Computed values

When MgTe2O5(001) (Pbcn) on a CuGaS2(110) (I-42d) substrate is calculated with r2SCAN+rVV10, the work of separation is 0.497 J/m², the shortest distance across is 1.98 Å and the interface dipole is -1.45 eV. We ran r2SCAN+rVV10 on InN(0001)A (P6_3mc) on a CaZn2As2(0001) (P-3m1) substrate and found that its work of separation is 1.94 J/m², its shortest distance across is 2.04 Å and its interface dipole is -1.10 eV. When RuO2(100) (P4_2/mnm) on a NbB2(10-11) (P6/mmm) substrate, lattice match 2 is calculated with r2SCAN+rVV10, the work of separation is 3.04 J/m², the shortest distance across is 1.45 Å and the contact potential is 1.36 eV. We ran r2SCAN+rVV10 on Co2Si(001) (Pnma) on a TiS3(001) (P2_1/m) substrate (remark: this method failed a lab check: work of separation) and found that its work of separation is 1.85 J/m².